DFT results

With r2SCAN+rVV10, we obtain for tetragonal lead titanium oxide a unit cell volume of 63.25 Å³ and a number of atoms in the cell of 5.
With PET-OMat-S (machine-learned potential), we obtain for monoclinic Ta2NbWO8 (C2/m) a unit cell volume of 296.2 Å³ and a number of formula units Z of 2.
With rev-vdW-DF2, we obtain for monoclinic SnICl (P2_1/c) a volume of the unit cell of 381.2 Å³ and a number of atoms in the cell of 12.
With PET-MAD-S 1.6 (machine-learned potential), we obtain for NaCl-type yttrium arsenide a unit cell volume of 197.2 Å³ and a number of atoms in the cell of 8.
Calculations on YScGe (I4/mmm) with PET-OMat-S (machine-learned potential) yield a cell volume V of 281.1 Å³, a number of atoms in the cell of 12 and a volume per atom of 23.43 Å³.
Calculations on tetragonal BaNd2Sc2O7 (P4_2/mnm) with DFT-r2SCAN yield a volume of the conventional unit cell (48 atoms) of 685.0 Å³.
Calculations on trigonal PbCd2Se2Te (P3m1) with DFT-PBEsol yield a unit-cell volume of 154.4 Å³ and a number of atoms in the cell of 6.
Calculations on monoclinic Tl4ZrSe4 (C2/m) with r2SCAN+rVV10 yield a cell volume V of 515.3 Å³ and a number of formula units Z of 2.
With DFT-r2SCAN, we obtain for trigonal Be4CdSe5 (P3m1) a unit-cell volume of 385.9 Å³ and a number of atoms in the cell of 20.
Calculations on WO3 (P212121) with r2SCAN+D4 yield a unit cell volume (16 atoms) of 187.5 Å³.
With rVV10, we obtain for monoclinic Ta3Te5Se (Cm) a conventional cell volume (Z = 2) of 484.1 Å³.
With r2SCAN+SOC, we obtain for tetragonal Pd8TeS (P-4) a cell volume V of 160.3 Å³ and a number of formula units Z of 1.
Calculations on tetragonal Sr2MnReSi2 (P-4m2) with DFT-HSE06 yield a unit cell volume (6 atoms) of 149.6 Å³ and a volume per atom of 24.94 Å³.
With DFT-r2SCAN, we obtain for orthorhombic Ti3Ga3Al2 (Pmmm) a conventional cell volume of 124.6 Å³, a number of atoms in the cell of 8 and a volume per atom of 15.57 Å³.
Calculations on rhombohedral cadmium(II) oxide (CdO) (R3m) with MACE-MPA-0 (machine-learned potential) yield a cell volume V (hexagonal axes, Z = 15) of 511.7 Å³.
Calculations on monoclinic Ge5Si2C5 (Pm) with DFT-r2SCAN yield a unit cell volume (Z = 1) of 158.2 Å³.